With r²SCAN, we obtain for tetragonal Nb2RuMo2 [I4/mmm] a cell volume of 161.6 Å³, a number of atoms in the cell of 10 and a volume per atom of 16.16 Å³.
With r²SCAN, we obtain for tetragonal Zn5O4 [P-4m2] a cell volume (72 atoms) of 872.6 Å³.
With EAM (force field), we obtain for tetragonal Mg6AgAl [I4/mmm] (remark: doubtful: it relaxed to a cell whose proportions differ from the given one's by over 8%) a unit cell volume of 339.7 Å³ and a number of formula units Z of 2.
With rVV10, we obtain for monoclinic Bi4Te4SeS [P2/m] a cell volume (10 atoms) of 334.3 Å³.
Calculations on Mg3As2 [P-4m2] with r²SCAN yield a cell volume of 119.4 Å³, a number of formula units Z of 1 and a volume per atom of 23.87 Å³.
With GGA-PBEsol, we obtain for cubic PbF3 [Fm-3m] a unit-cell volume (32 atoms) of 717.3 Å³.
Calculations on monoclinic Be3Zn3TeSe5 [Cm] with r²SCAN yield a unit cell volume of 501.3 Å³ and a number of formula units Z of 2.
Calculations on triclinic Pt2Se2ClF3 [P1] with rVV10 yield a cell volume of 149.9 Å³ and a number of atoms in the cell of 8.
With HSE06, we obtain for trigonal RbCaSbI6 [P312] a volume of the unit cell of 448.1 Å³ and a number of formula units Z of 1.
Calculations on monoclinic BiSbO4 [P2_1/c] with r²SCAN yield a unit cell volume of 323.0 Å³ and a number of atoms in the cell of 24.
Calculations on Ca3Rh4Ge13 [Pm-3n] with r²SCAN yield a unit cell volume (40 atoms) of 734.4 Å³.
Calculations on orthorhombic Ag2BiF6 [Pmn2_1] with r²SCAN yield a volume of the conventional unit cell (Z = 2) of 273.4 Å³.